Computed values

Nb6SrO16 (Amm2, #38) was studied in r²SCAN, where its NLO coefficient d_powder equals 1.57 pm/V, its largest second-harmonic generation d coefficient for all-parallel polarisations equals 2.41 pm/V and its Miller's delta equals 0.015 pm/V. ZnInGaTe3S (P1) was studied in r²SCAN, where its NLO coefficient d_powder equals 58.9 pm/V, its largest second-harmonic generation d coefficient for all-parallel polarisations equals 92.1 pm/V and its Miller's delta equals 0.169 pm/V. Within r²SCAN, ZnCa2O3 (Cmc2_1, #36) is found to have a NLO coefficient d_powder of 1.72 pm/V, a largest second-harmonic generation d coefficient for all-parallel polarisations of 3.92 pm/V and a Miller's delta of 0.123 pm/V. AuInSe2 (I-42m) was studied in r²SCAN, where its NLO coefficient d_powder equals 20.5 pm/V, its largest second-harmonic generation d coefficient for all-parallel polarisations equals 28.1 pm/V and its Miller's delta equals 0.099 pm/V. NbN2F5 (Imm2, #44) was studied in r²SCAN, where its NLO coefficient d_powder equals 0.40 pm/V, its largest second-harmonic generation d coefficient for all-parallel polarisations equals 0.85 pm/V and its Miller's delta equals 0.319 pm/V. Within r²SCAN, BaGa2SiSe6 (P1) is found to have a NLO coefficient d_powder of 20.9 pm/V, a largest second-harmonic generation d coefficient for all-parallel polarisations of 31.9 pm/V and a Miller's delta of 0.146 pm/V. Within r²SCAN, Nb4SrO11 (P6_322, #182) is found to have a NLO coefficient d_powder of 0.00 pm/V and a largest second-harmonic generation d coefficient for all-parallel polarisations of 0.00 pm/V. Within r²SCAN, KHTeOF4 (P21) is found to have a NLO coefficient d_powder of 0.17 pm/V, a largest second-harmonic generation d coefficient for all-parallel polarisations of 0.29 pm/V and a Miller's delta of 0.090 pm/V. ZnAgPS4 (Pna2_1, #33) was studied in r²SCAN, where its NLO coefficient d_powder equals 10.7 pm/V, its largest second-harmonic generation d coefficient for all-parallel polarisations equals 19.9 pm/V and its Miller's delta equals 0.096 pm/V. Within r²SCAN, H5O7InP2 (P6_3mc, #186) is found to have a NLO coefficient d_powder of 0.34 pm/V, a largest second-harmonic generation d coefficient for all-parallel polarisations of 0.40 pm/V and a Miller's delta of 0.085 pm/V. AlCu2LaS4 (I222, #23) was studied in r²SCAN, where its NLO coefficient d_powder equals 11.6 pm/V, its largest second-harmonic generation d coefficient for all-parallel polarisations equals 15.9 pm/V and its Miller's delta equals 0.035 pm/V. Within r²SCAN, Rb3VO8C (Cm, #8) is found to have a NLO coefficient d_powder of 2.08 pm/V, a largest second-harmonic generation d coefficient for all-parallel polarisations of 4.67 pm/V and a Miller's delta of 0.561 pm/V. SrTiO3 (strontium titanate) (P4mm, #99) was studied in r²SCAN, where its NLO coefficient d_powder equals 7.23 pm/V, its largest second-harmonic generation d coefficient for all-parallel polarisations equals 11.8 pm/V and its Miller's delta equals 0.078 pm/V. AlAgSeS (I2_12_12_1, #24) was studied in r²SCAN, where its NLO coefficient d_powder equals 5.65 pm/V, its largest second-harmonic generation d coefficient for all-parallel polarisations equals 7.73 pm/V and its Miller's delta equals 0.055 pm/V. Within r²SCAN, Zn3MgS4 (P-43m, #215) is found to have a NLO coefficient d_powder of 5.73 pm/V, a largest second-harmonic generation d coefficient for all-parallel polarisations of 7.83 pm/V, a refractive index n of 2.229 and a Miller's delta of 0.092 pm/V. CaGeSeO6 (P312, #149) was studied in r²SCAN, where its NLO coefficient d_powder equals 0.87 pm/V, its largest second-harmonic generation d coefficient for all-parallel polarisations equals 1.26 pm/V and its Miller's delta equals 0.063 pm/V. Within r²SCAN, GaIn3O6 (Cmc2_1, #36) is found to have a NLO coefficient d_powder of 1.29 pm/V, a largest second-harmonic generation d coefficient for all-parallel polarisations of 2.07 pm/V and a Miller's delta of 0.032 pm/V. Within r²SCAN, InAgGeS4 (I-4, #82) is found to have a NLO coefficient d_powder of 21.0 pm/V, a largest second-harmonic generation d coefficient for all-parallel polarisations of 28.7 pm/V and a Miller's delta of 0.196 pm/V. PtMgO3 (R3c, #161) was studied in r²SCAN, where its NLO coefficient d_powder equals 19.4 pm/V, its largest second-harmonic generation d coefficient for all-parallel polarisations equals 29.4 pm/V and its Miller's delta equals 0.053 pm/V. Ga3ScN4 (Cm, #8) was studied in r²SCAN, where its NLO coefficient d_powder equals 7.93 pm/V, its largest second-harmonic generation d coefficient for all-parallel polarisations equals 11.0 pm/V and its Miller's delta equals 0.073 pm/V. Within r²SCAN, Y13Lu3O24 (P1, #1) is found to have a NLO coefficient d_powder of 0.06 pm/V, a largest second-harmonic generation d coefficient for all-parallel polarisations of 0.09 pm/V and a Miller's delta of 0.003 pm/V. MgIn2Te4 (I-4) was studied in r²SCAN, where its NLO coefficient d_powder equals 59.6 pm/V, its largest second-harmonic generation d coefficient for all-parallel polarisations equals 81.5 pm/V and its Miller's delta equals 0.214 pm/V. Within r²SCAN, InMg2AgS4 (I-42m, #121) is found to have a NLO coefficient d_powder of 3.79 pm/V, a largest second-harmonic generation d coefficient for all-parallel polarisations of 5.18 pm/V and a Miller's delta of 0.068 pm/V. YLaO2Te (I4mm, #107) was studied in r²SCAN, where its NLO coefficient d_powder equals 1.99 pm/V, its largest second-harmonic generation d coefficient for all-parallel polarisations equals 2.77 pm/V and its Miller's delta equals 0.013 pm/V. BiCa4PO (I4mm, #107) was studied in r²SCAN, where its NLO coefficient d_powder equals 3.62 pm/V, its largest second-harmonic generation d coefficient for all-parallel polarisations equals 7.72 pm/V and its Miller's delta equals 0.013 pm/V. Within r²SCAN, CuAg2PS4 (I-4, #82) is found to have a NLO coefficient d_powder of 25.5 pm/V, a largest second-harmonic generation d coefficient for all-parallel polarisations of 34.9 pm/V and a Miller's delta of 0.100 pm/V. GaSeS (P1, #1) was studied in r²SCAN, where its NLO coefficient d_powder equals 62.1 pm/V, its largest second-harmonic generation d coefficient for all-parallel polarisations equals 137 pm/V and its Miller's delta equals 0.298 pm/V. Y13La3O24 (P1, #1) was studied in r²SCAN, where its NLO coefficient d_powder equals 0.23 pm/V, its largest second-harmonic generation d coefficient for all-parallel polarisations equals 0.35 pm/V and its Miller's delta equals 0.010 pm/V. HgMgSi2P4 (I-4, #82) was studied in r²SCAN, where its NLO coefficient d_powder equals 63.2 pm/V, its largest second-harmonic generation d coefficient for all-parallel polarisations equals 86.3 pm/V and its Miller's delta equals 0.094 pm/V. In2ScBiO6 (R3, #146) was studied in r²SCAN, where its NLO coefficient d_powder equals 1.05 pm/V, its largest second-harmonic generation d coefficient for all-parallel polarisations equals 1.53 pm/V and its Miller's delta equals 0.016 pm/V. Li10N3Br (P-6m2, #187) was studied in r²SCAN, where its NLO coefficient d_powder equals 0.52 pm/V, its largest second-harmonic generation d coefficient for all-parallel polarisations equals 0.76 pm/V and its Miller's delta equals 0.012 pm/V.